DFT results

When Bi$_3$AsSe$_3$ (P2$_1$/m) is calculated with HSE06 + spin-orbit coupling, the undoped carriers of each sign (300 K) is 7.8e+17 per cm³, the undoped carriers of each sign (600 K) is 8.1e+18 per cm³ and the undoped carriers of each sign (900 K) is 3e+19 per cm³. We ran r2SCAN on intermetallic SrMgAgZn (R3m) and found that its mean Bader charge (Sr) is 1.35 e, its mean Bader charge (Mg) is 1.37 e, its mean Bader charge (Ag) is -1.60 e and its mean Bader charge (Zn) is -1.12 e. When barium gold silicide (Ba$_2$Au$_3$Si) (Pmm2) is calculated with r2SCAN, the nearest neighbours (Au–Si) is 2.47 Å, the nearest neighbours (Au–Au) is 2.85 Å, the nearest neighbours (Ba–Au) is 3.35 Å and the nearest neighbours (Ba–Si) is 3.39 Å. When the In$_x$Al$_{1-x}$As (x = 0.5)/GaAs$_{1-x}$Sb$_x$ (x = 0.375) heterojunction on InP(001) is calculated with HSE06 + spin-orbit coupling, the electron barrier from the first layer into the second is -0.139 eV, the hole barrier from the first layer into the second is -0.653 eV, the calculated first layer's gap is 1.43 eV and the calculated second layer's gap is 0.637 eV. We ran r2SCAN+U on NaCo(HCO2)3 (C2) and found that its formation energy is -1.20 eV/atom. We ran r2SCAN+U on magnesium cobalt oxide (MgCoO$_3$) (P$\bar{1}$) and found that its largest spin moment within a sphere is 0.93 μB. We ran HSE06 on HfZr2N4 (Cmcm) and found that its net magnetic moment is 0.00 μB/atom. We ran r2SCAN+rVV10 on C$_6$H$_{11}$NO$_4$ (C2) and found that its formation energy is -0.51 eV/atom. When the (10$\bar{1}$0) surface plane of scandium oxide (Sc$_3$O) (P6$_3$/mcm) (top layer Sc, then ScO) is calculated with r2SCAN, the outer atoms move out from slab middle (Sc) is -0.05 Å. When lanthanum magnesium molybdenum oxide (La$_2$MgMoO$_6$) (P$\bar{1}$) is calculated with r2SCAN+U (remark: has imaginary modes), the most imaginary phonon frequency is -72 cm-1 and the highest phonon frequency is 721 cm-1. We ran DD-r2SCANH on C$_6$H$_8$O$_4$ (P1) and found that its calculated band gap is 7.06 eV. When C$_{13}$H$_{10}$N$_2$O (P2$_1$) is calculated with r2SCAN+rVV10, the electrons per atom (filled shells, N 2p) is 3.7 and the band centre from the valence band top (filled shells, N 2p) is -5.51 eV. We ran r2SCAN + spin-orbit coupling on p-type transport in gallium titanium oxide (Ga$_2$TiO$_5$) (P2$_1$) and found that its highest power factor over relaxation time (300 K) is 5.4 ×10¹⁰ W/(m K² s) and its highest power factor over relaxation time (600 K) is 12 ×10¹⁰ W/(m K² s). We ran r2SCAN on Cd2ZnSe3 (Cm) and found that its volume is 26.7 Å³/atom. We ran r2SCAN+rVV10 on C$_{12}$H$_{16}$Cl$_2$N$_4$O$_5$ (P$\bar{1}$) and found that its mean Bader basin volume (C) is 8.6 Å³, its mean Bader basin volume (H) is 3.6 Å³, its mean Bader basin volume (O) is 16.9 Å³, its mean Bader basin volume (N) is 14.5 Å³ and its mean Bader basin volume (Cl) is 33.1 Å³. We ran r2SCAN+rVV10 on ordered CsBr$_{0.8}$Cl$_{0.2}$ (I4/mmm) and found that its electron mass (in the ab plane) is 0.39 m_e and its electron mass (along c) is 0.40 m_e.